DFT results

When rhombohedral Rb₂HoGaI₆ in R3̄, no. 148 is calculated with r²SCAN+rVV10 shifted to the HSE06 gap, the RI (long-wavelength limit) is 2.05, the electronic part of the relative permittivity (εel) is 4.19, the refractive index at 589 nm is 2.16, the Δn(λ → ∞) is 0.041, the birefringence at 589 nm is 0.047 and the Vd is 12. When the (110) surface of chalcopyrite InGaP2 in I-42d (ending in P over InGa) is calculated with r²SCAN, the surface energy σ is 0.8 J/m2. We ran r²SCAN on a neutral Cu-on-Lu antisite in LaLuCu2O2Se2 in P4mm (32-atom cell) and found that its avg. 1NN radial relaxation around the defect (+ outward, − inward) is 0.025 angstrom and its largest displacement of a host atom is 0.057 angstrom. We ran r²SCAN on tetragonal Ba₂IrZn₃Sn₄ in P4̄m2, no. 115 and found that its ρλ along the worst axis is 46.2 ×10⁻¹⁶ Ω m². When rhombohedral CdAlSbS in R3m, no. 160 is calculated with HSE06 + spin-orbit coupling, the intrinsic S at T = 600 K (DOS scattering model) is -568 μV K⁻¹ and the intrinsic S at T = 900 K (DOS scattering model) is -420 μV K⁻¹. We ran r²SCAN on PdTi3S6 in P-31c and found that its absorptive part of the interband relative permittivity at 0.5 eV is 31, its absorptive part of the interband relative permittivity at 0.75 eV is 26, its absorptive part of the interband relative permittivity at 1 eV is 22, its absorptive part of the interband relative permittivity at 1.25 eV is 15, its absorptive part of the interband relative permittivity at 1.5 eV is 12 and its absorptive part of the interband relative permittivity at 2 eV is 12. We ran r²SCAN on orthorhombic Mg₂Co₅CuB₂ in Pbam, no. 55 and found that its volume is 11 Å^3/atom. We ran r²SCAN+rVV10 shifted to the HSE06 gap on monoclinic Cs₂CeAs₂O₆ in C2/m, no. 12 and found that its computed offset of the absorption onset above the band gap is 0.20 eV, its lowest photon energy with direct absorption coefficient α_dir ≥ 10 μm⁻¹ is 2.90 eV, its coefficient of direct absorption for 589 nm light is 0.00 per μm and its photovoltaic efficiency limit of a 0.5 μm film from direct optical transitions is 8.4 %.